First-principles data

* LiRuF4 (P2_1/c, monoclinic): DFT-r2SCAN net magnetization 0.17 T
* AgNi8In3 (R3m, rhombohedral), P = 7.5 GPa: DFT-r2SCAN volume per atom 13 Å3/atom
* HfSe2/WTe2 bilayer: r2SCAN+rVV10 (remark: unreliable, as it has next to no gap) interlayer binding energy 15.8 meV/Å^2, interface spacing 3.66 Å, interface dipole 0.145 eV
* FeSeO4 (Pmn21): r2SCAN+U shifted to the HSE06 gap n∞ 1.89, high-frequency relative permittivity 3.55, real refractive index (589 nm) 1.93, optical birefringence (λ → ∞) 0.088, double refraction for 589 nm light 0.098, Abbe coefficient 29